platinum diantimonide (space group Fm-3m) by SevenNet-l3i5 (machine-learned potential) -> cell volume 295.0 Å³, number of atoms in the cell 12
Co-Ni-Cu compound CoNiCu (space group P3m1) by PBE -> unit cell volume 33.71 Å³, number of atoms in the cell 3
RbH2PO3S (space group Cm) by HSE06 -> volume of the unit cell (Z = 2) 252.1 Å³
niobium arsenide (space group I4_1md) by SevenNet-l3i5 (machine-learned potential) -> volume of the unit cell (Z = 4) 142.8 Å³
CsCl-type nickel beryllide by SevenNet-0 (machine-learned potential) -> volume of the conventional unit cell (Z = 1) 17.67 Å³
calcium indium antimonide Ca2InSb (space group Amm2) by PET-OMAD-S (machine-learned potential) -> cell volume V 233.3 Å³, number of atoms in the cell 8
Zr-Ti-Mg compound Zr4TiMg5 (space group P4/mmm) by PET-OMAD-S (machine-learned potential) -> cell volume 205.6 Å³, number of formula units Z 1
NiGeP (space group P2_1/c) by r2SCAN -> cell volume V 172.9 Å³, number of formula units Z 4
K2LiVO4 (space group Cmc21) by r2SCAN -> unit cell volume (Z = 4) 494.7 Å³
calcium arsenide (space group P-3m1) by PBEsol -> unit cell volume 135.6 Å³, number of formula units Z 1
manganese diboride (space group R-3m) by r2SCAN -> unit-cell volume (hexagonal axes) 143.1 Å³, number of formula units Z 6
Ti3Cu4SiGe (space group P-62c) by PET-OMAD-S (machine-learned potential) -> cell volume 243.5 Å³, number of formula units Z 2
RuSbP (space group Pmn2_1) by SevenNet-0 (machine-learned potential) -> unit-cell volume (6 atoms) 110.1 Å³
C10H8N2 (space group P2_1/c) by PET-MAD-S 1.6+D3(BJ) (machine-learned potential) -> volume of the unit cell (Z = 2) 407.7 Å³
SbGa2AlN4 (space group Pm) by LDA -> unit cell volume 97.32 Å³, number of atoms in the cell 8, volume per atom 12.16 Å³
gold (space group Fm-3m) by PBEsol -> unit-cell volume (4 atoms) 67.98 Å³
scandium hafnium phosphide Sc2HfP2 (space group P4/mbm) by r2SCAN -> volume of the unit cell 178.2 Å³, number of formula units Z 2
niobium iron boride NbFeB (space group P-62m) by r2SCAN -> cell volume V (Z = 3) 100.1 Å³, volume per atom 11.12 Å³
Hf2Pd3Au4 (space group C2/m) by PBEsol -> conventional cell volume (18 atoms) 297.9 Å³, volume per atom 16.55 Å³
Fe-Pd-Cu compound FePd3Cu (space group Cmcm) by PBEsol -> unit cell volume (20 atoms) 269.0 Å³, volume per atom 13.45 Å³
paratellurite (tellurium dioxide) by PBE -> unit cell volume (12 atoms) 186.1 Å³
KHgAs (space group P63/mmc) by PBE -> unit cell volume 188.8 Å³, number of formula units Z 2
Rb2CaF2I2 (space group I4/mmm) by OFR2 -> volume of the unit cell 394.6 Å³, number of formula units Z 2, volume per atom 28.19 Å³
indium tungsten nitride In2WN4 (space group P4_122) by r2SCAN -> volume of the conventional unit cell 366.5 Å³, number of atoms in the cell 28